tetragonal magnesium zinc sulfide (MgZnS₂) [P4̄m2] was studied in a model fitted to full electron-phonon transport (PBEsol, on bands fitted to HSE06's), where its best power factor with electrons, as a mean over directions, by a model fitted to full matrix elements equals 3.7 μW/(cm K²).
Within a model fitted to full electron-phonon transport (PBEsol, on bands fitted to HSE06's), chalcopyrite InLiSe₂ is found to have a best power factor with electrons, as a mean over directions, by a model fitted to full matrix elements of 4.2 μW/(cm K²).
zircon (ZrSiO₄) (carriers: electrons) was studied in a model fitted to full electron-phonon transport (PBEsol, on bands fitted to HSE06's), where its best power factor with electrons, as a mean over directions, by a model fitted to full matrix elements equals 11 μW/(cm K²).